DFT results

1. Hf1 Mg1 N2 in R-3m, No. 166: r2SCAN electron Fröhlich coupling constant 0.991, electron-polaron binding energy Eb 79 meV, e⁻ polaron eff. mass 0.45 m₀
2. Co1 Ge1 V1 in F-43m, No. 216: r2SCAN electron Fröhlich coupling constant 0.184, electron-polaron binding energy Eb 8.6 meV, e⁻ polaron eff. mass 0.47 m₀, hole Fröhlich parameter αh 0.315, polaron binding energy for holes 15 meV, polaron-renormalised hole mass 1.6 m₀
3. Bi2 I1 Nd1 O4 in P4/mmm, No. 123: r2SCAN electron Fröhlich coupling constant 1.30, electron-polaron binding energy Eb 52 meV, e⁻ polaron eff. mass 0.30 m₀, averaged LO-phonon energy ELO 40 meV
4. Ba1 C1 I1 N1 O1 in Pnma, No. 62: r2SCAN electron Fröhlich coupling constant 4.07, electron-polaron binding energy Eb 94 meV, e⁻ polaron eff. mass 2.3 m₀, hole Fröhlich parameter αh 8.03, averaged LO-phonon energy ELO 22 meV
5. sulvanite copper niobium sulfide in P-43m, No. 215: r2SCAN electron Fröhlich coupling constant 0.143, electron-polaron binding energy Eb 7.4 meV, e⁻ polaron eff. mass 1.3 m₀, hole Fröhlich parameter αh 0.123, polaron binding energy for holes 6.4 meV, polaron-renormalised hole mass 0.95 m₀
6. IrSiS in P21: r2SCAN electron Fröhlich coupling constant 0.426, electron-polaron binding energy Eb 19 meV, e⁻ polaron eff. mass 1.7 m₀, averaged LO-phonon energy ELO 44 meV
7. barium uranate in Pbcm, No. 57: r2SCAN electron Fröhlich coupling constant 11.1, hole Fröhlich parameter αh 4.43, polaron binding energy for holes 262 meV, averaged LO-phonon energy ELO 56 meV
8. bismuth disulfide in C2/m, No. 12: r2SCAN+rVV10 and r2SCAN electron Fröhlich coupling constant 1.29, electron-polaron binding energy Eb 35 meV, averaged LO-phonon energy ELO 26 meV
9. Ag1 Bi1 F2 S1 in Cmcm, No. 63: r2SCAN electron Fröhlich coupling constant 3.63, electron-polaron binding energy Eb 100 meV, averaged LO-phonon energy ELO 27 meV
10. O8 Sr1 V2 Zr1 in C2/m, No. 12: r2SCAN electron Fröhlich coupling constant 4.10, electron-polaron binding energy Eb 231 meV, e⁻ polaron eff. mass 4.0 m₀, hole Fröhlich parameter αh 5.75, averaged LO-phonon energy ELO 53 meV
11. cooperite (platinum(II) sulfide): r2SCAN electron Fröhlich coupling constant 0.179, electron-polaron binding energy Eb 2.8 meV, e⁻ polaron eff. mass 1.1 m₀, hole Fröhlich parameter αh 0.158, polaron binding energy for holes 2.5 meV
12. Na1 P1 Pd1 S4 in I4/mcm, No. 140: r2SCAN electron Fröhlich coupling constant 1.53, electron-polaron binding energy Eb 38 meV, e⁻ polaron eff. mass 0.72 m₀, hole Fröhlich parameter αh 2.27, polaron binding energy for holes 58 meV, polaron-renormalised hole mass 2.3 m₀
13. NASICON-type Na4Zr2Ge3O12: r2SCAN electron Fröhlich coupling constant 2.65, electron-polaron binding energy Eb 169 meV, e⁻ polaron eff. mass 0.84 m₀, hole Fröhlich parameter αh 6.20, averaged LO-phonon energy ELO 61 meV
14. ordered Mg0.5Cd0.5S in I-42d, No. 122: r2SCAN electron Fröhlich coupling constant 0.812, electron-polaron binding energy Eb 34 meV, e⁻ polaron eff. mass 0.28 m₀, hole Fröhlich parameter αh 1.88, polaron binding energy for holes 79 meV, averaged LO-phonon energy ELO 41 meV
15. Al1 Ba2 F7 in C2/c, No. 15: r2SCAN electron Fröhlich coupling constant 4.86, electron-polaron binding energy Eb 198 meV, e⁻ polaron eff. mass 2.0 m₀, averaged LO-phonon energy ELO 38 meV
16. barium hexafluorostannate in Fm-3m, No. 225: r2SCAN electron Fröhlich coupling constant 5.98, hole Fröhlich parameter αh 26.8, averaged LO-phonon energy ELO 34 meV